BaV6O16 [Cm] / r2SCAN+U / total magnetic moment per formula unit: 0.00 μB
tetragonal Ti₈N₅ [P4̄m2] / r²SCAN / magnetic moment per formula unit: 0.00 μB